Computed values

MnGa2Se2S2 [C2] was studied in DFT (r2SCAN), where its volume of the unit cell (Z = 2) equals 329.0 Å³.